Q: What does r2SCAN + spin-orbit coupling give for TiMnSe₃ in P2₁/m, no. 11?
A: The m_orb(Mn) for M ∥ b is 0.010 μB, the m_orb(Ti) for M ∥ b is -0.011 μB, the orbital contribution to the Mn magnetic moment with spins oriented along [0.47 0 1] is 0.010 μB and the orbital contribution to the Ti magnetic moment with spins oriented along [0.47 0 1] is -0.002 μB.

Q: What does r2SCAN + spin-orbit coupling give for HfZrFeCu in F-43m?
A: The mL(Hf) with spins along the a direction is -0.020 μB, the mL(Zr) with spins along the a direction is -0.027 μB, the mL(Fe) with spins along the a direction is 0.025 μB and the mL(Cu) with spins along the a direction is 0.006 μB.